Simulation summary

When Pnma SrCO3(001) on R-3m Ba3Nb2O8(01-12), fit 2 is calculated with r2SCAN+rVV10, the ideal work of separation is 0.838 J/m², the shortest nearest-neighbour distance across the interface is 2.30 Å and the interfacial dipole shift is -0.768 eV.

We ran r2SCAN on K3NaZnP14 [P1] and found that its V/N is 26.9 A^3/atom.

We ran r2SCAN+rVV10 on Rb2KAcCl6 [P21/c] and found that its energy above the ground-state hull is 60 meV atom⁻¹, its cohesive energy (E_coh) is 3.95 eV per atom, its volumetric mass density is 3.12 g/cm^3 and its ΔHf (incl. SOC) is -2.522 eV per atom.

We ran r2SCAN on stannum indium sulfide [R3m] and found that its high-frequency relative permittivity is 6.51, its lattice contribution to the static dielectric constant is 6.16, its optical refractive index is 2.55, its birefringence is 0.045, its reflectivity below the band gap is 0.191 and its electronic contribution to the polarizability is 47.8 Å³ per formula unit.

We ran r2SCANh on Pb2Sn2HgTe5 [Cm] and found that its calculated smallest direct gap is 0.858 eV.

When PbVO2(SeO3)F [Pbca] is calculated with MS2, the formation energy per atom is -1.72 eV per atom.

When Ca3InO [Pm-3m] is calculated with r2SCAN, the volumetric mass density is 3.63 g/cm^3, the E_compound − E_competing phases is -7 meV atom⁻¹ and the DOS at the Fermi level is 0.62 per eV per atom.

When the (11-20) AlB2-type gadolinium diboride surface (6.5 Å film) is calculated with HSE06, the total magnetic moment per atom is 2.43 μB/atom.

When C14H18N4O4 [P21/c] is calculated with r2SCAN+rVV10, the effective mass of holes in the b direction is 4.3 mₑ and the effective mass of holes at 2° to the a-axis is 12 mₑ.

We ran HSE06 on tetragonal CdZnTe2 (100) [zincblende (110)] grown on cubic InSb (110) (remark: not checked against measurements) and found that its hole barrier from CdZnTe2 into InSb is -0.73 eV and its electron barrier from InSb into CdZnTe2 is 0.72 eV.

We ran v2-sregTM on Ti3V2C5 [C2/m] and found that its electronic DOS in a window of about ±0.2 eV centered on the Fermi energy is 0.337 states/eV per atom.

When Y2Ni4As3P [P-4m2] is calculated with r2SCAN, the average Bader charge of Y is 1.76 e, the average Bader charge of Ni is -0.19 e, the average Bader charge of As is -0.70 e and the average Bader charge of P is -0.68 e.

When Ni3Sn [Fm-3m] is calculated with WC, the electronic DOS in a window of about ±0.2 eV centered on the Fermi energy is 0.684 states/eV per atom and the average vF is 4.747 10⁵ m/s.

When the (210) surface of antiperovskite Ca3SnO [Pm-3m] (ending in CaSn over Ca2O) is calculated with r2SCAN, the work function is 3.25 eV.

When Hf2WPd [P4/mmm] (+3% uniaxial strain along [110]) is calculated with r2SCAN, the lowest ω_opt(Γ) (< 0 if imaginary) is 83.67 cm⁻¹.

When Hf2ZrN4 [C2/m] is calculated with r2SCAN, the volumetric mass density is 8.99 g/cm^3, the E_compound − E_competing phases is 12 meV atom⁻¹ and the cohesive energy (E_coh) is 7.21 eV per atom.

We ran the study of a defect (r2SCAN+rVV10, against HSE06's band edges) on Ag substituting for Sn in ordered Sn0.5Ge0.5Te [Pm] and found that its defect formation enthalpy at mid-gap EF under the growth conditions most favourable to the defect is -0.34 eV and its mid-gap defect formation energy minimised over sites and allowed chemical potentials is -0.34 eV.

We ran r2SCAN on Ba7Ga(BO3)6 [R-3] and found that its vib. free energy (50 K) is 79 meV atom⁻¹, its vib. free energy (100 K) is 77 meV atom⁻¹, its vib. free energy (200 K) is 64 meV atom⁻¹, its vib. free energy (298 K) is 44 meV atom⁻¹, its vib. free energy (600 K) is -50 meV atom⁻¹ and its vib. free energy (1000 K) is -227 meV atom⁻¹.

When Ca5FeO6 [C2/m] is calculated with r2SCAN+U and HSE06, the high-frequency relative permittivity is 3.55, the lattice contribution to the static dielectric constant is 12.6, the optical refractive index is 1.88, the birefringence is 0.006, the reflectivity below the band gap is 0.094 and the electronic contribution to the polarizability is 17.3 Å³ per formula unit.

We ran LDA on MgCdZn2O4 [R3m] (+1% biaxial strain in the (11-20) plane) and found that its calculated smallest direct gap is 0.399 eV.

We ran r2SCAN on Er3Cu4Sn4 [Immm] and found that its DOS at the Fermi level is 0.19 per eV per atom.

When Ba2Ni2Rh [R-3m] is calculated with r2SCAN+rVV10, the minimum Ni–Rh interatomic distance is 2.47 Å and the minimum Ba–Ni interatomic distance is 2.76 Å.

We ran r2SCAN on MgIn9Bi2 [P4/mmm] and found that its unscreened Drude plasma energy is 6.54 eV, its minimum unscreened plasma energy over polarizations is 5.71 eV, its position of the lowest plasmon resonance is 11.20 eV, its plasmonic quality factor −ε1/ε2 at 633 nm is 1.6, its solar absorptance αs (opaque) is 15 % and its visible light transmittance of a 10 nm film is 13 %.

We ran r2SCAN + spin-orbit coupling on Sc2CoIn [P4/mmm] and found that its orbital magnetic moment of cobalt with spins along c is 0.046 μ_B, its orbital contribution to the Sc magnetic moment with spins oriented along the a axis is -0.003 μ_B and its orbital contribution to the Co magnetic moment with spins oriented along the a axis is 0.054 μ_B.

When ZrAgAl [P-6m2] (+1.5% uniaxial strain along [0001], other dimensions held) is calculated with SOGGA, the lowest ω_opt(Γ) (< 0 if imaginary) is 107.5 cm⁻¹.

We ran HSE06 on Fe5Al4Si [P4/mmm] and found that its total magnetic moment per atom is 0.28 μB/atom.

We ran r2SCAN on Ta3W2Mo3 [Pmmm] and found that its reflectance at a wavelength of 450 nm is 54 %, its reflectance at a wavelength of 550 nm is 52 %, its reflectance at a wavelength of 633 nm is 58 % and its reflectance at a wavelength of 650 nm is 59 %.

We ran r2SCAN on CaAg4P2 [Cmmm] (-0.8% biaxial strain in the (001) plane) and found that its lowest ω_opt(Γ) (< 0 if imaginary) is 74.50 cm⁻¹.

We ran r2SCAN on Zn4In8Se15S [P3m1] and found that its shear modulus G is 16 GPa and its Young's modulus E is 42 GPa.

We ran r2SCAN+rVV10 on TlCeP2S7 [P21/c] and found that its energy above the ground-state hull is 0.0 meV atom⁻¹, its cohesive energy (E_coh) is 4.11 eV per atom, its volumetric mass density is 3.90 g/cm^3 and its ΔHf (incl. SOC) is -0.880 eV per atom.

We ran r2SCAN+rVV10 with HSE06 band edges on C2/m In2Si2O7(110) on Fm-3m Ar(111) and found that its hole barrier from In2Si2O7 into Ar is 2.32 eV and its electron barrier from Ar into In2Si2O7 is -3.31 eV.

When mobile holes (h⁺) in RbErS2 [R-3m] is calculated with r2SCAN + spin-orbit coupling, the S at carrier concentration 1e+18 cm⁻³ and T = 900 K is 708 uV/K, the S at carrier concentration 1e+19 cm⁻³ and T = 900 K is 511 uV/K, the S at carrier concentration 1e+20 cm⁻³ and T = 900 K is 318 uV/K and the S at carrier concentration 1e+21 cm⁻³ and T = 900 K is 154 uV/K.